First-principles data

formula; space group; functional; result
Hf1 Ir1; Cmcm; r2SCAN; "cell volume 142.1 Å³; number of atoms in the cell 8"
rock-salt CaO; -; HSE06; cell volume (Z = 4) 110.5 Å³